Computed values

fergusonite LaNbO4 [No. 15] / r2SCAN / unit-cell volume (Z = 4) 335.7 Å³ / volume per atom 13.99 Å³
Hg5Se4Te [I-4m2] / PBEsol / unit-cell volume 601.0 Å³ / number of formula units Z 2 / volume per atom 30.05 Å³